Calculated properties

At the r2SCAN+rVV10 level, Mo2PtCuS6 (P-3m1) shows a volume of the unit cell of 695.6 Å³, a number of atoms in the cell of 40 and a volume per atom of 17.39 Å³.
According to r²SCAN, CoZr2 (I4/mcm) has a unit cell volume of 220.6 Å³ and a number of atoms in the cell of 12.
At the rev-vdW-DF2 level, yellow-phase PbCsI3 shows a volume of the unit cell of 892.0 Å³ and a number of atoms in the cell of 20.
At the r2SCAN+rVV10 level, IrRa2O5 (Pnma) shows a volume of the conventional unit cell (Z = 4) of 502.7 Å³.
At the r²SCAN level, Mn2PdCo5 (R3m) shows a unit-cell volume (hexagonal axes, 24 atoms) of 294.7 Å³.
According to GGA-PBEsol, ordered HgSe0.25S0.25Te0.5 (C2) has a unit-cell volume (16 atoms) of 491.4 Å³ and a volume per atom of 30.71 Å³.
According to revPBE, BiO4I (Pca21) has a unit cell volume of 402.2 Å³ and a number of formula units Z of 4.
According to r2SCAN+U, PbHgMnO4 (Imma) has a cell volume of 401.0 Å³ and a number of atoms in the cell of 28.